First-principles data

Formula  Space group  Functional  Magnetic moment per formula unit [μB]
TiGe2O4  P4_2/mbc  r2SCAN  0.00
double perovskite Sr2YbSbO6  -  r2SCAN  1.0